Computed values

Ti-Nb-Ga compound Ti4NbGa3 in No. 139, (100) surface plane, 8.7 Å thin film by PBEsol -> surface energy 2.04 J m-2